Calculated properties

Q: What does r2SCAN+rVV10 give for amorphous Ta–Ti–Hf–O (12.8 at.% Ta, 10.6 at.% Ti, 7.8 at.% Hf and 68.8 at.% O) (remark: a learned potential made the glass)?
A: The density is 7.091 g/cm³, the Young's modulus is 109 GPa, the mean coordination of the cations is 5.84, the mean bond length is 1.999 Å and the formation energy is -3.27 eV/atom.